Calculated properties

Compound	Symmetry	Functional	Density of states at the Fermi level [per eV per atom]
Ti6ZnSe2	P-62m	r²SCAN	0.39
tetragonal SrScPd2	P4/mmm, tetragonal	r²SCAN	0.58
orthorhombic Mg2TiIr2	Cmmm, orthorhombic	r²SCAN	0.31
tetragonal MoPd4	I4/m, tetragonal	r²SCAN	0.89
monoclinic Sr2CoPtO6	P21/c, monoclinic	r2SCAN+U	0.38
monoclinic Sc8Al2Sn	C2/m, monoclinic	r²SCAN	0.60
orthorhombic RuRh5	Cmmm, orthorhombic	r²SCAN	1.10
rhombohedral Rb4ThPu3Se8	R-3m, rhombohedral	r2SCAN+rVV10	0.59
rhombohedral CoIrPt2	R3m, rhombohedral	r²SCAN	1.20
SrLa4P5	Immm	r2SCAN+rVV10	0.67
orthorhombic UOsB4	Cmmm, orthorhombic	r²SCAN	0.45
Ba2YIrO6	Fm-3m	r²SCAN	0.30